Q: What does r2SCAN+rVV10 give for CuC10N2H8Br4 (P-1)?
A: The number of electrons in occupied 2p states per N atom is 3.5, the occupied N 2p band centre relative to the VBM is -5.88 eV, the number of electrons in occupied 1s states per H atom is 0.7, the occupied H 1s band centre relative to the VBM is -6.62 eV, the number of electrons in occupied 3d states per Cu atom is 9.4 and the occupied Cu 3d band centre relative to the VBM is -2.52 eV.

Measurements on InSe (P63/mmc) find an electronic permittivity of 6.7 (β, in the basal plane, 298 K, Lorentz oscillator reflectance fit).
Task: estimate the r2SCAN result for β-InSe (P63/mmc).
Answer: optical dielectric constant calculated with r2SCAN 7.08

Task: estimate the r2SCAN result for LaTaN2 (Pnma).
Answer: La 5d PDOS at E_F (states/eV/La atom) 0.24, La 4f PDOS at E_F (states/eV/La atom) 0.087, Ta 5d PDOS at E_F (states/eV/Ta atom) 0.56 and N 2p PDOS at E_F (states/eV/N atom) 0.093

Q: What does r2SCAN give for MgIrF6 (R-3)?
A: The valence-band effective DOS at 300 K is 2.1e+21 cm^-3, the energy separation to the next valence band of the same spin is 0.00 eV and the energy spacing ΔE between the α- and β-spin valence-band tops is 0.29 eV.

Q: What does r2SCAN+rVV10 give for RbGe2SbCl8 (P-1)?
A: The occupied Sb 5s band centre relative to the VBM is -7.48 eV, the number of electrons in occupied 5p states per Sb atom is 1.9, the number of electrons in occupied 3p states per Cl atom is 5.4 and the occupied Cl 3p band centre relative to the VBM is -2.56 eV.

Q: What does HSE06 give for AgRh(PO4)2 (P-1)?
A: The high-frequency dielectric constant is 5.21, the n is 2.28, the Δn is 0.456, the reflectance in the transparent region below the gap is 0.153 and the optical polarizability is 20.2 Å³ per formula unit.

Q: What does r2SCAN give for melt-quenched amorphous B18Fe66Hf16 (remark: a learned potential made the glass; this method failed its lab check)?
A: The lattice thermal conductivity κ_L at 300 K is 0.56 W/m-K.

Q: What does r2SCAN+U give for La2CoCrO6 (P21/c) (at 600 K)?
A: The cubic anharmonic force as a percentage of the harmonic force at classical thermal displacements is 21, the four-phonon share of heat-carrying phonon scattering in per cent is 14 and the coherence contribution to lattice thermal conductivity in percent is 23.

As measured, In2Se3 (α) has a surface electron affinity of 3.6 eV (nanostructure, 57 nm thick nanosheet).
Q: What does HSE06 give for a (10-10) slab of γ-In2Se3 (P61) (outermost layer Se, subsurface In2Se3, from the bulk band edges)?
A: The CBM depth below vacuum is 4.36 eV.

Task: estimate the r2SCAN result for Ca2Ni3B6 (Cmmm).
Answer: number of electrons in occupied 3d states per Ni atom 8.7, occupied Ni 3d band center relative to the Fermi level -2.30 eV, number of electrons in occupied 2p states per B atom 2.7 and occupied B 2p band center relative to the Fermi level -3.73 eV

Task: estimate the r2SCAN result for Sr2Ir3PdGe4 (P-4m2).
Answer: B_0 126 GPa

Q: What does HSE06 give for RbGaBiH (P3m1)?
A: The theoretical band gap is 0.36 eV.

Q: What does r2SCAN give for LiLaO2 (P21/c) (at a temperature of 300 K)?
A: The median heat-carrier MFP is 18 nm, the median group velocity v_g of the heat carriers is 2.9 km s⁻¹ and the median τ_ph (heat carriers) is 6.4 ps.

Task: estimate the r2SCAN result for PtCuAg2 (P4mm) (remark: metallic, and in good metals electrons carry most of the heat).
Answer: κ_e (Wiedemann–Franz, 300 K) 200 W/m-K, Pugh's ratio B/G 3.25, compressional wave velocity 3.97 km s⁻¹, S-wave velocity V_S 1.85 km s⁻¹, mean sound velocity v_m 2.09 km s⁻¹, θ_D 250 K and κ_min 0.69 W/m-K

Q: What does r2SCAN+rVV10 with HSE06 band edges give for a P-3m1 TiSe2 (0001)/Fm-3m NaCl (100) stack (remark: this method failed a lab check: a barrier's change between two metals on one substrate)?
A: The n-SBH is 4.42 eV and the p-SBH is 2.27 eV.

Task: estimate the r2SCAN+U shifted to the HSE06 gap result for BaCaVO(PO4)2 (P21/c).
Answer: optical absorption edge at 1 μm⁻¹ (direct transitions only) 4.14 eV, theoretical E_onset − E_g 0.15 eV, optical absorption edge at 10 μm⁻¹ (direct transitions only) 6.24 eV, α_dir(589 nm) 0.00 per μm and ideal solar cell efficiency for a 0.5 μm thick absorber with direct absorption only 0.0 %

Q: What does HSE06 give for ErTmAg2Te4 (Cmm2) (remark: 4f levels left out)?
A: The theoretical direct gap E_g^dir is 1.45 eV, the theoretical E_gap with SO coupling is 1.35 eV and the theoretical lowest direct bandgap including spin-orbit interaction is 1.39 eV.

Task: estimate the r2SCAN result for a neutral vacant In site (next to 1 In, 2 S and 1 Se) in a sheet of In2SeS (32-atom supercell).
Answer: total spin magnetic moment of the cell 1 Bohr magnetons and maximum spin magnetic moment on a single atom 0.127 Bohr magnetons

Task: estimate the r2SCAN result for melt-quenched amorphous Ti49W51 (remark: a learned potential made the glass; some cells are partly ordered).
Answer: density 11.7 g/cm³

Q: What does r2SCAN + SOC give for electrons in LiReO2F4 (P-421m) (remark: The electrons are so heavy that they may hop rather than move in bands, which the calculation assumes)?
A: The thermoelectric power (TEP) at 900 K with doping of 1e+18 per cubic centimetre is -875 uV/K, the thermoelectric power (TEP) at 900 K with doping of 1e+19 per cubic centimetre is -676 uV/K, the thermoelectric power (TEP) at 900 K with doping of 1e+20 per cubic centimetre is -478 uV/K and the thermoelectric power (TEP) at 900 K with doping of 1e+21 per cubic centimetre is -277 uV/K.

Q: What does r2SCAN give for Hf2Co2Sn (Cmmm)?
A: The N(E_F) including spin-orbit coupling is 0.57 per eV per atom.

Q: What does HSE06 give for (H3O)2LiTiF6 (C2/m)?
A: The largest sphere-integrated Ti moment magnitude is 0.70 Bohr magnetons.

Q: What does r2SCAN+rVV10 give for AgAuTe2Se2 (P2/c)?
A: The plasma frequency is 0.83 eV, the RMS Fermi velocity is 3.74 ×10⁵ m/s, the ρ·λ is 279 ×10⁻¹⁶ Ω m², the lowest plasma frequency ω_p is 0.70 eV, the maximum plasma energy ħω_p is 0.96 eV and the best-axis ρλ is 216 ×10⁻¹⁶ Ω m².

Q: What does PBEsol+U give for BaNiZnF6 (P312)?
A: The lowest zone-center optical phonon frequency (negative if imaginary) is 62.47 cm^-1.